BaPd6Ge4 (P-6m2)
functional: DFT (r2SCAN)
conventional cell volume (11 atoms): 190.3 Å³
volume per atom: 17.30 Å³

CaMgBr4 (C2/m)
functional: r²SCAN+rVV10
volume of the unit cell (12 atoms): 352.2 Å³

Ni2GeSi (Pmc2_1)
functional: DFT (r2SCAN)
cell volume V: 100.8 Å³
number of formula units Z: 2

PdAu3Sn6 (P21/c)
functional: DFT (r2SCAN)
volume of the conventional unit cell: 463.4 Å³
number of formula units Z: 2
volume per atom: 23.17 Å³

ordered Hf0.5Ti0.5S2 (P2/m)
functional: CHGNet 0.3.0+D3(BJ) (machine-learned potential)
volume of the unit cell: 119.1 Å³
number of atoms in the cell: 6

CdGeO3 perovskite (Pnma)
functional: DFT (r2SCAN)
volume of the unit cell (20 atoms): 205.4 Å³

zircon-type YbVO4
functional: rev-vdW-DF2
conventional cell volume: 314.9 Å³
number of formula units Z: 4
volume per atom: 13.12 Å³

C (R-3m)
functional: rev-vdW-DF2
volume of the unit cell (hexagonal axes, 12 atoms): 107.7 Å³

K2Fe2Cr3O9 (P2)
functional: r²SCAN+U
conventional cell volume (Z = 1): 206.2 Å³

LaSnTe (P4/nmm)
functional: r²SCAN+rVV10
unit cell volume: 188.4 Å³
number of atoms in the cell: 6

Pb7Ni8TiI8O48 (P1)
functional: hybrid DFT (HSE06)
cell volume V (Z = 1): 956.2 Å³

Sc2Pt2Zn (C2/m)
functional: HISS
unit cell volume (Z = 2): 180.5 Å³
volume per atom: 18.05 Å³

Cd2SnSe4 (I-42m)
functional: DFT-PBEsol
unit cell volume (14 atoms): 401.6 Å³

Sr4As2O (I4/mmm)
functional: SevenNet-0 (machine-learned potential)
cell volume: 392.3 Å³
number of formula units Z: 2

AlGaSbAs (Cmmm)
functional: DFT-PBEsol
unit-cell volume: 435.8 Å³
number of formula units Z: 4

KTlLi3I5 (Cm)
functional: DFT (r2SCAN)
conventional cell volume: 695.6 Å³
number of formula units Z: 2